Calculated properties

CrF₆FeIn (C2, No. 5)
functional: r2SCAN+U
electron effective mass: 2.40 m0

O₃PTl (P4̄2₁c, No. 114)
functional: derived from a search for surface states (r2SCAN)
surface-to-bulk band gap ratio (semilocal DFT): 99 %

Ge₂Ni₂U (I4/mmm, No. 139)
functional: r²SCAN
ρλ figure of merit along the worst transport axis: 30.5 ×10⁻¹⁶ Ω m²

InLaS₂ (R3m, No. 160)
functional: r2SCAN+rVV10
computed band gap Eg: 1.74 eV

AgBr₅Pb₂ (C2/c, No. 15)
functional: r2SCAN+rVV10
u_rms(Br) along a at 298 K: 0.144 Å
RMS atomic displacement (Br, b axis, 298 K): 0.159 Å
298 K rms displacement ⟨u_c²⟩^(1/2) of bromine atoms: 0.152 Å

Ac₂CuO₆Sn (C2/m, No. 12)
functional: r²SCAN
splitting between the top valence band and the next same-spin band: 0.26 eV

Fe₂O₇P₂ (C2/m, No. 12)
functional: evGW0@r2SCAN
remark: doubtful: this method may have relaxed the cell to another structure than the given one
computed band gap Eg: 2.98 eV

CoFe₄Ni₃ (P4mm, No. 99)
functional: MACE-MPA-0 (machine-learned potential)
volume per atom: 11.5 Å3/atom